Calculated properties

[DD-RSH-CAM] monoclinic Ca4SiN4 (P2_1/c), P_Si: (+/0) donor level above the valence band = 2.89 eV, (+/0) donor level below the conduction band = 0.03 eV
[HSE] BaTi4O9 (Pmmn), Mn on Ti's site, site 4e at 0.25 0.63 0.25 (remark: further charges may be stable): (+/0) donor level above the valence band = 0.83 eV, (+/0) donor level below the conduction band = 3.62 eV, (0/−) acceptor level above the valence band = 2.37 eV, (0/−) acceptor level below the conduction band = 2.07 eV, (−/2−) double acceptor level above the valence band = 3.17 eV, (−/2−) double acceptor level below the conduction band = 1.27 eV
[HSE] lithiowodginite (LiTa3O8), V_O, crystallographic site 8f, atomic coordinates (0.15, 0.05, 0.06) (remark: further charges may be stable): (2+/+) double donor level above the valence band = 3.90 eV, (2+/+) double donor level below the conduction band = 1.08 eV, (+/0) donor level above the valence band = 3.99 eV, (+/0) donor level below the conduction band = 0.99 eV
[HSE] melt-quenched amorphous Si33.33O66.67, Au_Si, site-to-site average (remark: this method failed its lab check; a learned potential made the glass; HSE06 spreads holes too much in silica): (0/−) acceptor level above the valence band = 2.29 eV, (0/−) acceptor level below the conduction band = 5.20 eV, (−/2−) double acceptor level above the valence band = 5.67 eV, (−/2−) double acceptor level below the conduction band = 1.83 eV
[DD-RSH-CAM] monoclinic Ge(SO3)2 (P2_1/c), V_O, Wyckoff position 4e at (0.28, 0.17, 0.97): (−/2−) double acceptor level above the valence band = 5.60 eV, (−/2−) double acceptor level below the conduction band = 1.67 eV
[DD-RSH-CAM] Zn4O(AsO4)2 (P21/c), interstitial H (remark: further charges may be stable): (+/−) transition level above the valence band = 5.61 eV, (+/−) transition level below the conduction band = 0.11 eV
[r2SCAN with HSE06 band edges] CuInSeS (Cc), N on S's site: (0/−) acceptor level above the valence band = 0.05 eV, (0/−) acceptor level below the conduction band = 0.95 eV
[HSE] monoclinic Ag2HgSnTe2S2 (C2), Gd_Hg (remark: 4f levels left out): (+/0) donor level above the valence band = 0.65 eV, (+/0) donor level below the conduction band = 0.00 eV
[r²SCAN] melt-quenched amorphous La18.18Si18.18O63.64, Ta_La, site-to-site average (remark: the same calculation in HSE06 failed its lab check; a learned potential made the glass): (2+/+) double donor level above the valence band = 3.29 eV, (+/0) donor level above the valence band = 3.79 eV, (0/−) acceptor level above the valence band = 4.02 eV, (2+/0) transition level above the valence band = 3.54 eV, (+/−) transition level above the valence band = 3.90 eV
[r2SCAN with HSE06 band edges] orthorhombic Cu2CdGeSe2S2 (Fmm2), N_Se: (0/−) acceptor level above the valence band = 0.08 eV, (0/−) acceptor level below the conduction band = 1.14 eV
[HSE] monoclinic CaO2 (C2/c), Cl_O: (+/0) donor level above the valence band = 1.40 eV, (+/0) donor level below the conduction band = 3.77 eV, (0/−) acceptor level above the valence band = 1.89 eV, (0/−) acceptor level below the conduction band = 3.28 eV
[HSE] orthorhombic BaGeOF4 (Pbcm), N_O: (+/0) donor level above the valence band = 0.93 eV, (+/0) donor level below the conduction band = 5.35 eV, (0/−) acceptor level above the valence band = 3.03 eV, (0/−) acceptor level below the conduction band = 3.24 eV
[r2SCAN+rVV10 with HSE06 band edges] Te2SeO7 (Pmn21), interstitial H (remark: further charges may be stable): (+/−) transition level above the valence band = 1.95 eV, (+/−) transition level below the conduction band = 2.60 eV
[HSE] triclinic La4Zr3O12 (P1), Cl_O, 1a site at (0.66, 0.49, 0.18): (+/0) donor level above the valence band = 4.36 eV, (+/0) donor level below the conduction band = 1.11 eV, (0/−) acceptor level above the valence band = 4.75 eV, (0/−) acceptor level below the conduction band = 0.73 eV
[DD-RSH-CAM] SrMgP3O2N5 (P21/c), N on O's site, site 4e at 0.21 0.09 0.13: (0/−) acceptor level above the valence band = 1.95 eV, (0/−) acceptor level below the conduction band = 4.99 eV
[DD-RSH-CAM] monoclinic Ag2HgGeTe2S2 (C2), F_S: (+/0) donor level above the valence band = 1.01 eV, (+/0) donor level below the conduction band = 0.00 eV
[HSE] Wadsley–Roth Nb9O21(PO4) (I-4), O_i (remark: By its imaginary polar vibration the perfect crystal would distort at 0 K, and these numbers are for the undistorted form): (2+/+) double donor level above the valence band = 0.43 eV, (2+/+) double donor level below the conduction band = 3.26 eV, (+/0) donor level above the valence band = 1.58 eV, (+/0) donor level below the conduction band = 2.11 eV, (0/2−) transition level above the valence band = 2.45 eV, (0/2−) transition level below the conduction band = 1.23 eV
[HSE] melt-quenched amorphous Hf18.18Si18.18N18.18O45.45, Ta_Hf, site-to-site average (remark: this method failed its lab check in oxides; a learned potential made the glass): (+/0) donor level above the valence band = 3.39 eV, (+/0) donor level below the conduction band = 1.00 eV, (0/−) acceptor level above the valence band = 3.64 eV, (0/−) acceptor level below the conduction band = 0.74 eV, (+/−) transition level above the valence band = 3.52 eV, (+/−) transition level below the conduction band = 0.87 eV
[DD-RSH-CAM] Ba(OH)I (Pnma), N on O's site: (0/−) acceptor level above the valence band = 3.89 eV, (0/−) acceptor level below the conduction band = 2.72 eV
[r2SCAN with HSE06 band edges] Sr6ZrO8 (Fm-3m), interstitial Zr: (0/−) acceptor level above the valence band = 5.05 eV, (0/−) acceptor level below the conduction band = 0.25 eV, (−/2−) double acceptor level above the valence band = 5.08 eV, (−/2−) double acceptor level below the conduction band = 0.22 eV
[HSE] amorphous La2O3, Rh on La's site, mean over sites (remark: this method failed its lab check; a learned potential made the glass): (+/0) donor level above the valence band = 1.51 eV, (+/0) donor level below the conduction band = 3.26 eV, (0/−) acceptor level above the valence band = 2.22 eV, (0/−) acceptor level below the conduction band = 2.55 eV, (−/2−) double acceptor level above the valence band = 3.02 eV, (−/2−) double acceptor level below the conduction band = 1.75 eV
[DD-RSH-CAM] YWN3 (P21/m), Nb on W's site (remark: further charges may be stable): (3+/−) transition level above the valence band = 0.87 eV, (3+/−) transition level below the conduction band = 1.90 eV
[r2SCAN with HSE06 band edges] tetragonal Mg2TiO4, Ti_Mg, 4a site at (0, 0.25, 0): (2+/+) double donor level above the valence band = 3.79 eV, (2+/+) double donor level below the conduction band = 1.44 eV, (+/0) donor level above the valence band = 4.26 eV, (+/0) donor level below the conduction band = 0.98 eV, (0/−) acceptor level above the valence band = 4.56 eV, (0/−) acceptor level below the conduction band = 0.68 eV
[r2SCAN with HSE06 band edges] kesterite Cu2ZnSnSe4 (I-4), Cu_Zn: (0/−) acceptor level above the valence band = 0.03 eV, (0/−) acceptor level below the conduction band = 0.75 eV